Computed values

compound & space group & case & theory & μ$_e$ (AMSET, 600 K) [cm²/(V s)] & μ$_e$ (AMSET, 600 K, second-best axis) [cm²/(V s)] & fraction of electron scattering due to polar phonons in the pure crystal at 600 K [%] & polar optical phonon scattering rate of electrons in the pure crystal at 600 K [per ps] & electron drift mobility μ computed using AMSET at a carrier density of 10¹⁹ cm⁻³ and 600 K [cm²/(V s)] & n-type electrical conductivity from AMSET at a carrier density of 10¹⁹ cm⁻³ and T = 600 K [S/cm] \\
\hline
BaHgCdSb2 & Pnma & temperature: 600, bands: hse06, carriers: electrons, doping: 19 & AMSET without the carriers' screening of phonons (r²SCAN's bands fitted to HSE06's, with spin-orbit coupling) & 180 & 217 & 96 & 49.4 & 150 & 249 \\